Calculated properties

ilmenite-type ZnGeO3 in R-3 | DD-r2SCANH with spin-orbit coupling | excess of the least direct gap over the band gap by DD-r2SCANH 0.19 eV
BaHfSe3 in Pnma | DD-r2SCANH with spin-orbit coupling | excess of the least direct gap over the band gap by DD-r2SCANH 0.00 eV
orthorhombic ordered Sn0.5Ge0.5O2 in No. 65 | DD-r2SCANH with spin-orbit coupling | excess of the least direct gap over the band gap by DD-r2SCANH 0.00 eV
γ-Mg2GeO4 | DD-r2SCANH with spin-orbit coupling | excess of the least direct gap over the band gap by DD-r2SCANH 0.00 eV
α-quartz SiO2 in P3121 | DD-r2SCANH | excess of the least direct gap over the band gap by DD-r2SCANH 0.31 eV
orthorhombic Na2CdTe2 in No. 72 | DD-r2SCANH with spin-orbit coupling | excess of the least direct gap over the band gap by DD-r2SCANH 0.00 eV
LiHg2GaS4 in Pmn21 | DD-r2SCANH with spin-orbit coupling | excess of the least direct gap over the band gap by DD-r2SCANH 0.00 eV
orthorhombic Cd6TeSe5 in No. 25 | DD-r2SCANH with spin-orbit coupling | excess of the least direct gap over the band gap by DD-r2SCANH 0.00 eV